{"formula": "Ti2TaNb3Mo10", "sg": "Pmmm", "xc": "DFT-PBEsol", "cell volume V [Å³]": 252.4, "number of formula units Z": 1}
{"formula": "Pd₄Cu", "sg": "I4/m", "xc": "DFT-PBEsol", "unit cell volume (Z = 2) [Å³]": 140.4}
{"formula": "Y₂Ga₃Al₃", "sg": "Pmmm", "xc": "HSE12s", "volume of the unit cell [Å³]": 153.3, "number of atoms in the cell": 8, "volume per atom [Å³]": 19.17}
{"formula": "K2Pb2O3", "sg": "I213", "xc": "DFT-PBE", "cell volume V (28 atoms) [Å³]": 642.9}
{"formula": "AuCu₄", "sg": "R3̄m", "xc": "EAM (force field)", "cell volume (hexagonal axes) [Å³]": 190.0, "number of formula units Z": 3, "volume per atom [Å³]": 12.67}
{"formula": "diindium pentatelluride (In₂Te₅)", "sg": "I4/m", "xc": "DFT-PBEsol", "unit cell volume (14 atoms) [Å³]": 465.0}
{"formula": "GeSi₇", "sg": "R3", "xc": "DFT-PBEsol", "cell volume V (hexagonal axes) [Å³]": 438.9, "number of atoms in the cell": 24}
{"formula": "MgAuSb", "sg": "P6₃/mmc", "xc": "DFT-r2SCAN", "cell volume V (6 atoms) [Å³]": 138.4, "volume per atom [Å³]": 23.07}